olivine-type Mg2S4Si, vacant S site, Wyckoff position 8d at (0.17, 0.52, 0.25) by DD-RSH-CAM (remark: further charges may be stable) → ε(2+/+) − E_v 1.90 eV, E_c − ε(2+/+) 2.89 eV, ε(+/0) − E_v 2.18 eV, E_c − ε(+/0) 2.61 eV, ε(0/2−) − E_v 4.56 eV, E_c − ε(0/2−) 0.23 eV
triclinic Ag2Mo2O7, O-site S, 2i Wyckoff site with reduced coordinates (0.14, 0.75, 0.84) by HSE06 hybrid DFT → ε(3+/+) − E_v 0.49 eV, E_c − ε(3+/+) 2.59 eV, ε(+/0) − E_v 0.80 eV, E_c − ε(+/0) 2.28 eV